crystal, symmetry, case, theory, frequency below which phonons contribute 50% of κL [cm-1], frequency below which phonons contribute 90% of κL [cm-1]
Ag3NbTe2Se2, #35, evaluated at temperature T = 300 K, r2SCAN+rVV10, 19, 46
Y2FeCrO6, P21/c, at 600 K, r2SCAN+U, 69, 233
Cu3Au-type CrPt3, -, evaluated at temperature T = 300 K, DFT (r2SCAN), 65, 136
langasite Ba3Fe3NbSi2O14, -, evaluated at temperature T = 600 K, r2SCAN+U, 45, 255